SnSc2S2Te2 in I-4m2; DFT-PBE; unit cell volume (Z = 2): 377.7 Å³
Rb2TlVSe4 in I-42m; r2SCAN+rVV10; unit cell volume: 506.2 Å³; number of formula units Z: 2; volume per atom: 31.64 Å³
hafnium zirconium nitride (HfZr2N) in C2; DFT-PBEsol; unit cell volume (16 atoms): 279.9 Å³; volume per atom: 17.49 Å³
copper bismuth sulfide (CuBiS) in P1; optB88-vdW; unit cell volume (6 atoms): 148.8 Å³